Simulation summary

Crystal & Space group & Theory & Remark & Result \\
\hline
Bi₂GaBaCs & Ima2, no. 46 & r2SCAN+rVV10 & - & volume of the conventional unit cell 818.4 Å³; number of formula units Z 4 \\
Al₂Ba & Fd3̄m, no. 227 & WC & - & unit-cell volume (Z = 8) 597.7 Å³; volume per atom 24.90 Å³ \\
SrCdBiH & P4/nmm & PET-OMAD-S (machine-learned potential) & - & unit cell volume 183.9 Å³; number of formula units Z 2 \\
Zn₃HgS₂Se₂ & Pmm2, no. 25 & PBEsol & - & volume of the unit cell 178.0 Å³; number of atoms in the cell 8 \\
GaNiCe & Pnma, no. 62 & r2SCAN & - & unit-cell volume 220.1 Å³; number of formula units Z 4; volume per atom 18.34 Å³ \\
LiNa₃O₄ & Amm2, no. 38 & r2SCAN+D4 & doubtful: it relaxed to a cell whose proportions differ from the given one's by over 8% & unit cell volume 209.8 Å³; number of atoms in the cell 16 \\
InHgBa₂ & Fm3̄m, no. 225 & r2SCAN & - & unit cell volume 602.7 Å³; number of atoms in the cell 16 \\
Ga₃ZnCu₄ & R3̄m, no. 166 & PBEsol & - & volume of the conventional unit cell (hexagonal axes) 311.3 Å³; number of atoms in the cell 24 \\